First-principles data

BEEF-vdW run on ZrV2Te4 (C2/m) (remark: doubtful: it includes the strain energy of another functional's geometry) finished: ΔHf = -0.4 eV/atom
r²SCAN run on Mo2Ga2C (P63/mmc), dilute oxygen-for-carbon substitution (O_C) finished: dissolution enthalpy under solute-saturated conditions = 3.18 eV, volume change = -2.7 Å³ per solute atom
r²SCAN run on Mg4CuAg2 (R-3m) finished: CIE L* = 85, redness (a*) = 6, yellowness (b*) = -8, chroma C* = 10
r2SCAN+rVV10 run on CaLa2Se4 (P2/m) finished: average volume per atom = 31 Å³/atom
r2SCAN+U+rVV10 run on CuCoVO4 (Imma) finished: modulus of rigidity (G) = 42 GPa, Young's modulus E = 116 GPa
r²SCAN run on B2 ScCd, (111) face, top layer half a plane of Cd, then Sc finished: surface energy σ = 1.4 J/m^2
r2SCAN with HSE06 band edges run on CuAu-ordered GaAlN2, nitrogen self-interstitial (N_i), in the growth limit that most favours this defect (remark: further charges may be stable) finished: defect formation energy at the valence band maximum (q = +3) = 3.18 eV, defect formation energy at the valence band maximum (q = +2) = 3.16 eV, defect formation energy at the valence band maximum (q = +1) = 3.71 eV, defect formation energy at the valence band maximum (q = 0) = 5.77 eV, defect formation energy at the valence band maximum (q = -1) = 8.92 eV
GGA-PBEsol run on zinc-blende SiGe (F-43m), biaxial ε∥ = +3.6%, (111) plane finished: calculated VBM–CBM gap = 0.0 eV [expt.: Si0.5Ge0.5 (alloy, amorphous): optical gap = 1.43 eV (film, hydrogenated a-Si,Ge:H, about 50 at.% Ge, magnetron sputtered, Tauc plot)]
r2SCAN+U run on Ba2Cu3O4Br2 (I4/mmm) finished: local magnetic moment on O = 0.08 μB
r²SCAN run on La2Au3Al4Sb (P-4m2) finished: ΔHf = -0.8 eV/atom
r²SCAN run on Fe3B4 (Immm) finished: ε″ (interband, 0.5 eV) = 34, ε″ (interband, 0.75 eV) = 28, ε″ (interband, 1 eV) = 28, ε″ (interband, 1.25 eV) = 29, ε″ (interband, 1.5 eV) = 25, ε″ (interband, 2 eV) = 18
r²SCAN run on SrFe2PN (Cmcm) finished: DOS at the Fermi level = 0.13 per eV per atom
r²SCAN run on Ti3InB (Pm-3m), (310) face finished: surface energy σ = 2.3 J/m^2
r²SCAN run on CsAg2VO4 (I-42m) finished: energy above the convex hull = 36 meV per atom, atomisation energy per atom = 4.42 eV/atom, D_calc = 5.76 g/cm^3
r²SCAN run on BiGa2S4 (P4/nnc) finished: modulus of rigidity (G) = 19.9 GPa, Young's modulus E = 47.1 GPa, Poisson's ratio = 0.18, D_calc = 4.53 g/cm^3, bulk modulus B = 23.3 GPa, universal elastic anisotropy index = 1.1
r²SCAN run on TlAs4F13 (I-4) finished: distance between the nearest arsenic and fluorine atoms = 1.75 Å, distance between the nearest thallium and fluorine atoms = 2.83 Å
DD-RSH-CAM with spin-orbit coupling run on wakefieldite (YVO4) finished: calculated lowest direct band-to-band transition energy minus band gap in DD-RSH-CAM = 0.00 eV
HSE run on Mo2Co3Si (P63/mmc) finished: ΔHf = 0.1 eV/atom
r²SCAN run on Zr6Pt16Al7 (Fm-3m) finished: total DOS at the Fermi energy calculated with SOC = 0.46 per eV per atom, cohesive energy Ec including the spin-orbit interaction = 6.01 eV/atom
r²SCAN run on HfFeB4 (Cmmm) finished: ΔHf = -0.6 eV/atom
r2SCAN+rVV10 run on ScTa2S6 (P-31m) finished: average volume per atom = 21 Å³/atom
HSE06+BSE run on Nb2O5 (C2/m) (remark: doubtful: a label or description may not fit the structure that was computed) finished: electron–hole binding energy of the lowest direct excitonic state = 0.660 eV, lowest dipole-allowed exciton energy = 3.605 eV, n at 589 nm including e–h interaction = 2.207 [expt.: Nb2O5 (B, C2/c): refractive index = 2.64 (at 632.8 nm)]
r2SCAN+U+rVV10 run on KSnVCl6 (P312) finished: energy above the convex hull = 69 meV per atom, D_calc = 2.70 g/cm^3, formation energy per atom including spin-orbit coupling = -1.519 eV/atom
r2SCAN+U run on SrTi4O8 (C2/m) finished: average Bader volume of Sr = 19.5 Å^3, average Bader volume of Ti = 7.5 Å^3, average Bader volume of O = 15.4 Å^3